Simulation summary

amorphous In$_{11}$Se$_{89}$ (at.%) by r2SCAN+rVV10 (remark: a learned potential made the glass; this method failed its lab check; its conductivities tend to be low) → Allen-Feldman thermal conductivity at 300 K 0.140 W/mK, 300 K thermal diffusivity 0.107 mm²/s